DFT results

## NaBiSe2 (space group #227)
r²SCAN+rVV10, quasi-harmonic to first order, at constant pressure, with the electrons' part, if any results
heat capacity at constant pressure at 300 K (r2SCAN): 100.0 J/(mol K)

## SrV2O6 (space group #15)
r2SCAN results
S_vib(50 K): 27.9 J/(mol K)
S_vib(100 K): 70.2 J/(mol K)
S_vib(200 K): 146.7 J/(mol K)
S_vib(298 K): 207.0 J/(mol K)
S_vib(600 K): 337.5 J/(mol K)
S_vib(1000 K): 444.6 J/(mol K)

## CaNi5P3 (space group Cmcm)
r2SCAN results
E above hull: 0.0 meV atom⁻¹
energy of cohesion: 4.71 eV/atom
DOS at the Fermi level: 0.45 per eV per atom
bare electronic specific heat coefficient γ: 9.54 mJ/(mol K²)
theoretical density: 6.06 g cm⁻³

## EuSn3 (space group #221)
r2SCAN results
E above hull: 0.0 meV atom⁻¹
energy of cohesion: 3.46 eV/atom
DOS at the Fermi level: 0.31 per eV per atom
bare electronic specific heat coefficient γ: 2.92 mJ/(mol K²)
theoretical density: 7.84 g cm⁻³
spin-orbit-corrected formation energy per atom: -0.477 eV/atom
measured: formation enthalpy -50.48 kcal/mol (AuCu3 type)

## NbSnTe3Se (space group #6)
PBEsol+DMFT results
Sommerfeld parameter γ: 5.598 mJ/(mol K²)

## Co2Zn3Ga7 (space group #15)
r2SCAN results
E above hull: 38 meV atom⁻¹
energy of cohesion: 2.90 eV/atom
DOS at the Fermi level: 0.36 per eV per atom
bare electronic specific heat coefficient γ: 10.1 mJ/(mol K²)
theoretical density: 6.99 g cm⁻³

## Mg2Pt (space group #140)
r²SCAN, harmonic, at constant volume results
molar heat capacity at constant volume at 298 K (harmonic, r²SCAN): 69.3 J/(mol K)

## CaRh4Zn8 (space group #139)
r2SCAN results
E above hull: 37 meV atom⁻¹
energy of cohesion: 3.17 eV/atom
DOS at the Fermi level: 0.32 per eV per atom
bare electronic specific heat coefficient γ: 9.9 mJ/(mol K²)
theoretical density: 8.06 g cm⁻³

## FeSi2 (001) (space group #123), 10.2 Å film
PBEsol+DMFT results
Sommerfeld parameter γ: 3.996 mJ/(mol K²)

## SrAu6Al (space group #123)
r2SCAN results
E above hull: 57 meV atom⁻¹
energy of cohesion: 3.66 eV/atom
DOS at the Fermi level: 0.42 per eV per atom
bare electronic specific heat coefficient γ: 7.92 mJ/(mol K²)
theoretical density: 12.86 g cm⁻³
spin-orbit-corrected formation energy per atom: -0.419 eV/atom

## ZrRhSi (space group #11)
r2SCAN results
E above hull: 16 meV atom⁻¹
energy of cohesion: 6.41 eV/atom
DOS at the Fermi level: 0.57 per eV per atom
bare electronic specific heat coefficient γ: 4.05 mJ/(mol K²)
theoretical density: 7.70 g cm⁻³

## In3O3(PO4) (space group #160)
r2SCAN results
isochoric heat capacity CV at T = 50 K: 48 J/(mol K)
isochoric heat capacity CV at T = 100 K: 98 J/(mol K)
isochoric heat capacity CV at T = 200 K: 160 J/(mol K)
isochoric heat capacity CV at T = 298 K: 197 J/(mol K)
isochoric heat capacity CV at T = 600 K: 246 J/(mol K)
isochoric heat capacity CV at T = 1000 K: 263 J/(mol K)